Formula; Symmetry; Functional; Result
ScAuGaAl; Pmmm; r2SCAN; "energy above hull 106 meV/atom; cohesive energy 4.06 eV/atom; states at Fermi level 0.36 per eV per atom; unenhanced Sommerfeld coefficient 3.40 mJ/(mol K²); density 8.16 g/cm³; formation energy with spin-orbit coupling -0.603 eV/atom"
Ca5MgCu2; Immm; r2SCAN; "energy above hull 112 meV/atom; cohesive energy 2.47 eV/atom; states at Fermi level 0.65 per eV per atom; unenhanced Sommerfeld coefficient 12.16 mJ/(mol K²); density 2.35 g/cm³"
YRhPtAu; Pmmm; r2SCAN; "energy above hull 11 meV/atom; cohesive energy 5.48 eV/atom; states at Fermi level 0.59 per eV per atom; unenhanced Sommerfeld coefficient 5.56 mJ/(mol K²); density 13.9 g/cm³; formation energy with spin-orbit coupling -0.802 eV/atom"
Mg2RuPt9; P4/mmm; r2SCAN; "energy above hull 16 meV/atom; cohesive energy 5.49 eV/atom; states at Fermi level 0.71 per eV per atom; unenhanced Sommerfeld coefficient 20.0 mJ/(mol K²); density 17.41 g/cm³; formation energy with spin-orbit coupling -0.397 eV/atom"
Ca2Au4Ga3Bi; P-4m2; r2SCAN; "energy above hull 73 meV/atom; cohesive energy 3.39 eV/atom; states at Fermi level 0.43 per eV per atom; unenhanced Sommerfeld coefficient 10.1 mJ/(mol K²); density 9.69 g/cm³; formation energy with spin-orbit coupling -0.522 eV/atom"
LaNi2Cu9; I41/amd; r2SCAN; "energy above hull 49 meV/atom; cohesive energy 4.09 eV/atom; states at Fermi level 0.48 per eV per atom; unenhanced Sommerfeld coefficient 13.6 mJ/(mol K²); density 8.58 g/cm³"
MgGa2; P63/mmc; r2SCAN; "energy above hull 0.0 meV/atom; cohesive energy 2.61 eV/atom; states at Fermi level 0.23 per eV per atom; unenhanced Sommerfeld coefficient 1.65 mJ/(mol K²); density 4.94 g/cm³"
Ni2MnSe3; P21/m; r2SCAN+rVV10; "energy above hull 110 meV/atom; cohesive energy 4.00 eV/atom; states at Fermi level 0.53 per eV per atom; unenhanced Sommerfeld coefficient 7.50 mJ/(mol K²); density 6.00 g/cm³"
La6PtSb2; P-62m; r2SCAN+rVV10; "energy above hull 36 meV/atom; cohesive energy 5.11 eV/atom; states at Fermi level 0.71 per eV per atom; unenhanced Sommerfeld coefficient 15.03 mJ/(mol K²); density 7.51 g/cm³; formation energy with spin-orbit coupling -0.986 eV/atom"
La3N2Cl; P63/mmc; r2SCAN; "energy above hull 0.0 meV/atom; cohesive energy 5.53 eV/atom; states at Fermi level 0.41 per eV per atom; unenhanced Sommerfeld coefficient 5.82 mJ/(mol K²); density 6.31 g/cm³"
Na3Cd4F12; Im-3; r2SCAN; "energy above hull 47 meV/atom; cohesive energy 3.41 eV/atom; states at Fermi level 0.40 per eV per atom; unenhanced Sommerfeld coefficient 17.9 mJ/(mol K²); density 4.31 g/cm³"
MgZr4N5; I4/m; r2SCAN; "energy above hull 13 meV/atom; cohesive energy 6.67 eV/atom; states at Fermi level 0.21 per eV per atom; unenhanced Sommerfeld coefficient 4.8 mJ/(mol K²); density 6.49 g/cm³"
Sc2MoC2; C2/c; r2SCAN; "energy above hull 0.0 meV/atom; cohesive energy 6.35 eV/atom; states at Fermi level 0.48 per eV per atom; unenhanced Sommerfeld coefficient 5.65 mJ/(mol K²); density 4.96 g/cm³"
Sc2TiNiCu2Al3; Amm2; r2SCAN; "energy above hull 22 meV/atom; cohesive energy 4.50 eV/atom; states at Fermi level 0.49 per eV per atom; unenhanced Sommerfeld coefficient 10.44 mJ/(mol K²); density 4.80 g/cm³"
Mn2AuBr8; C2/m; r2SCAN+U+rVV10; "energy above hull 93 meV/atom; states at Fermi level 0.23 per eV per atom; unenhanced Sommerfeld coefficient 5.8 mJ/(mol K²); density 4.76 g/cm³; formation energy with spin-orbit coupling -0.656 eV/atom"
Pd3AgHg2; Cmmm; r2SCAN; "energy above hull 0.0 meV/atom; cohesive energy 2.89 eV/atom; states at Fermi level 0.23 per eV per atom; unenhanced Sommerfeld coefficient 3.30 mJ/(mol K²); density 13.48 g/cm³; formation energy with spin-orbit coupling -0.234 eV/atom"